Calculations on Ir5Nb2Ru [#55] with r²SCAN yield an unscreened Drude plasma energy of 5.14 eV, an unscreened plasma energy (minimum over polarisation directions) of 5.07 eV, a first (lowest) plasmon energy of 13.55 eV, an absorptance averaged over the solar spectrum in the opaque limit of 37 %, a visible light transmittance of a 10 nm film of 9 % and a width of the hyperbolic region of 0.00 eV.